crystal  case  method  remark  result
amorphous O₀.₆₆₆₇Hf₀.₁₆₆₇Si₀.₁₆₆₇  Ir substitutional on Hf  HSE06  this method missed its lab check; a learned potential made the glass  std. dev. over sites, vertical level vs. VBM, -3 → -2 0.29 eV
amorphous O₀.₆₆₆₇Zr₀.₃₃₃₃  Pt at an interstitial site  HSE06  this method missed its lab check; a learned potential made the glass  std. dev. over sites, vertical level vs. VBM, -1 → 0 0.64 eV
amorphous Al₀.₅N₀.₅  Zn substitutional on Al  HSE06  this method missed its lab check in oxides; a learned potential made the glass; only 3 of 6 sites gave a value  std. dev. over sites, vertical level vs. VBM, 0 → -1 0.30 eV
amorphous O₀.₆₆₆₇Si₀.₃₃₃₃  electrons trapped by the film itself  HSE06  this method missed its lab check; a learned potential made the glass; HSE06 spreads holes too much in silica; only 2 of 6 sites gave a value  std. dev. over sites, vertical level vs. VBM, -1 → -2 0.49 eV
amorphous O₀.₇₁₄₃Ta₀.₂₈₅₇  Au at an interstitial site  HSE06  this method missed its lab check; a learned potential made the glass; often inside a band  std. dev. over sites, vertical level vs. VBM, +2 → +3 0.34 eV
amorphous O₀.₆Al₀.₄  S substitutional on Al  HSE06  this method missed its lab check; a learned potential made the glass; often inside a band  std. dev. over sites, vertical level vs. VBM, +2 → +3 0.44 eV
amorphous O₀.₄₅₄₅Hf₀.₁₈₁₈Si₀.₁₈₁₈N₀.₁₈₁₈  Mo substitutional on Hf  HSE06  this method missed its lab check in oxides; a learned potential made the glass  std. dev. over sites, vertical level vs. VBM, +2 → +1 0.39 eV; std. dev. over sites, vertical level vs. VBM, +1 → 0 0.43 eV; std. dev. over sites, vertical level vs. VBM, 0 → +1 0.41 eV; std. dev. over sites, vertical level vs. VBM, 0 → -1 0.16 eV; std. dev. over sites, vertical level vs. VBM, -1 → 0 0.48 eV